DFT results

formula & symmetry & system & method & remark & result \\
\hline
SrCu$_{2}$GeSe$_{4}$ & Ama2, No. 40 & cobalt on the copper site (Co$_{Cu}$) & r²SCAN with HSE06 band edges & further charges may be stable & emission FWHM at room temperature for electron capture in charge state +1 0.26 eV \\
ScCoIr & Imma & - & r2SCAN & - & unscreened Drude plasma frequency ħω_p 3.83 eV; lowest bare plasma energy over all polarisations 3.72 eV; plasmonic figure of merit −ε′/ε″ at 633 nm 0.14; solar absorptance of an opaque sample 38 %; visible transmittance T$_{vis}$ at a film thickness of 10 nm 17 %; hyperbolic bandwidth 0.00 eV \\
YAuTe2 & R-3m & - & PET-OMat-S (machine-learned potential) & - & min. optical phonon freq. at Γ (imag. as negative) 43.03 1/cm; direction-averaged lattice contribution to the thermal conductivity at room temperature 1.217 W/m-K; lattice thermal conductivity perpendicular to the c axis at room temperature 1.028 W/m-K; phonon thermal conductivity along the c-axis at room temperature 1.595 W/m-K; mean κ$_{lat}$ of the monoisotopic crystal at room temperature 1.220 W/m-K \\
Hf7Mo & I4/mmm & on the lattice of Ta7Mo & OFR2 & - & density of states within about 0.2 eV of the Fermi energy 1.261 states/eV per atom \\
BaMgBi$_{3}$ & Pbcm, No. 57 & - & r²SCAN+rVV10 & - & density of states at the Fermi level with spin-orbit coupling 0.46 per eV per atom \\
K$_{2}$TaI$_{2}$Br$_{4}$ & P-1, No. 2 & - & r²SCAN+rVV10 & - & Ta quadrupolar coupling magnitude 1476 MHz; highest Ta NQR frequency 304 MHz; V$_{zz}$(I) 27.5 ×10²¹ V/m²; EFG asymmetry parameter η at the I site 0.29; I quadrupolar coupling magnitude 457 MHz; highest I NQR frequency 135 MHz \\
TlCoMnS3 & P21/m & - & r²SCAN shifted to the HSE06 gap & - & calculated absorption onset relative to the band gap 0.59 eV; direct absorption onset at α = 10 μm⁻¹ 1.53 eV; absorption coefficient at 589 nm from direct transitions 7.8 per μm; ideal solar cell efficiency for a 0.5 μm thick absorber with direct absorption only 14.8 % \\
U(PO$_{4}$)Cl & Cmcm, No. 63 & - & r²SCAN+U & - & magnetic moment per atom 0.3 μB/atom \\
IrPtSi & F-43m, No. 216 & - & r2SCAN & - & ΔH$_{f}$ -0.7 eV per atom \\
C4H3AgN2O & P2_1/c & - & HSE06 & - & calculated energy band gap 3.8 eV \\
MgIrP & Pnma, No. 62 & - & r2SCAN & - & volume 15 Å³/atom \\
ZrSi on GaP(001) & - & - & r²SCAN with HSE06 band edges & this method failed a lab check: a barrier's change between two contacts on one III–V crystal; this method failed a lab check: a barrier's change between two nitrides or other such compounds on Si or Ge & E$_{c}$ − E$_{F}$ at the interface 1.05 eV; E$_{F}$ − E$_{v}$ at the interface 1.19 eV \\
PbSe2 & C2/m & (10-1) surface, ending in Se over Se and Pb, from the bulk band edges & HSE06 & - & surface ionization potential 5.6 eV \\
Ga$_{3}$AlAsSb$_{3}$ & Pmm2, No. 25 & (100) biaxial strain, ε = -1.2% & r2SCAN & - & lattice parameter a 4.290 Å; b lattice parameter 8.430 Å; c 5.934 Å; mass density 5.233 g cm⁻³; average nearest-neighbor distance ⟨d$_{NN}$⟩ 2.545 Å; shortest center-to-vertex distance in the Ga coordination polyhedron 2.467 Å \\
Pt$_{5}$Cu$_{2}$Si & Pbam, No. 55 & - & r2SCAN & - & ΔH$_{f}$ -0.4 eV per atom \\
Hf$_{2}$MoS$_{6}$ & R-3, No. 148 & under 2 GPa pressure & r²SCAN+rVV10 & doubtful & density of states within about 0.2 eV of the Fermi energy 0.328 states/eV per atom \\
Ni$_{5}$ZnGa$_{4}$ & P4/mmm, No. 123 & - & r2SCAN & - & ε$_{1}$ at 633 nm -1.6; imaginary part of the dielectric constant at a wavelength of 633 nm 9.1 \\
Ta$_{2}$TeSe$_{2}$ & P2$_{1}$/m, No. 11 & - & r2SCAN & - & modulus of elasticity in shear 45 GPa; tensile modulus 112 GPa \\
α-quartz SiO2 & P3221 & As on Si's site next to a vacancy of Si & HSE06 & As_Si–v_Si(+1) may not be converged & spin magnetic moment in the +1 charge state 2 μB \\
PrTiN2 & Pmmn & - & r2SCAN & 4f moments left out & magnetic moment per atom 0.0 μB/atom \\
tetragonal SrCu$_{2}$O$_{2}$(100) on top of hafnium oxide (010) (Pbca) & - & - & r²SCAN+rVV10 & - & work per unit area to separate the interface into two free surfaces 1.65 J m⁻²; shortest interatomic distance across the interface 1.85 Å \\
CuAu$_{6}$Al & Cmmm, No. 65 & - & r2SCAN & - & unscreened Drude plasma frequency ħω_p 7.11 eV; lowest bare plasma energy over all polarisations 6.20 eV; plasmonic figure of merit −ε′/ε″ at 633 nm 1.1; solar absorptance of an opaque sample 24 %; visible transmittance T$_{vis}$ at a film thickness of 10 nm 38 %; hyperbolic bandwidth 0.00 eV \\
Zr$_{4}$B$_{6}$S & P-6m2, No. 187 & - & r2SCAN & - & modulus of elasticity in shear 196 GPa; tensile modulus 454 GPa \\
Al$_{0.255}$Ga$_{0.745}$As & F-43m, No. 216 & random solid solution & HSE06 & - & calculated energy band gap 1.7 eV \\